Calculated properties

NbLuO4 in I4_1/amd
functional: HSE06
net moment: 0.00 μB/formula unit